| compound | symmetry | case | theory | remark | result |
|---|---|---|---|---|---|
| (201̄)-oriented InFe₂O₄ surface | P2/c, #13 | outermost layer O, subsurface Fe, O, O, In, O, Fe and O, from the bulk band edges | DFT (r2SCAN) | - | valence band maximum below the vacuum level 4.71 eV |
| Fddd TiSi2(001) on P63mc PbI2(0001) [4H polytype] | - | - | r2SCAN+rVV10 | this method failed a lab check: work of separation | separation work 0.56 J/m2 |
| La2Rh2Ag | P4/mbm | - | DFT (r2SCAN) | - | ρλ product along the least favorable axis 21.3 ×10⁻¹⁶ Ω m² |
| CrFr₃F₆ | Fm3̄m, #225 | - | r2SCAN+U | - | J_s 0.16 T |
| UBi2 | P4/nmm | - | r2SCAN+rVV10 | - | U spin moment magnitude (with SOC) 2.34 μB |
| W₃NbSe₅Te₃ | P3m1, #156 | uniaxial strain ε = +1.5% along [0001] | r2SCAN+SOC | - | calculated energy gap 0.00 eV |
| In(101) on NbTe₂(201̄) | - | - | r2SCAN+rVV10 | - | separation work 0.620 J/m2; shortest nearest-neighbour distance across the interface 3.08 Å; Φ(film) − Φ(substrate) -1.07 eV |
| AgPN₂ | I4̄2d, #122 | - | DFT (r2SCAN) | - | lowest optical-branch frequency at the BZ center (negative for an imaginary mode) 97.24 1/cm; mean electronic dielectric constant ε_∞ 5.516; orientationally averaged refractive index in the long-wavelength limit 2.349; birefringence (n_e − n_o) -0.056 |
| KNaTiF6 | P63mc | - | DFT (r2SCAN) | - | mass density 2.41 g cm⁻³; energy above the convex hull of competing phases 56 meV per atom; E_coh 4.76 eV atom⁻¹ |
| MnCo₃Te₄ | P4̄3m, #215 | - | r2SCAN+U and PBEsol+U | - | frequency of the strongest IR mode 192 1/cm; integrated intensity of the strongest infrared absorption band 320 km/mol; total infrared absorption intensity 626 km/mol; max. polar LO freq. 223 1/cm |
| NbC(100) on Li(100) | - | - | r2SCAN+rVV10 | - | separation work 1.64 J/m2; shortest nearest-neighbour distance across the interface 2.06 Å; Φ(film) − Φ(substrate) 0.534 eV |
| UCeRb₂N₄ | P2/m, #10 | - | DFT (r2SCAN) | - | shear elastic modulus 38.5 GPa; modulus of elasticity in tension 101 GPa; lateral contraction ratio ν 0.31; mass density 6.80 g cm⁻³; inverse volume compressibility 84.0 GPa; universal elastic anisotropy (A_U) 1.9 |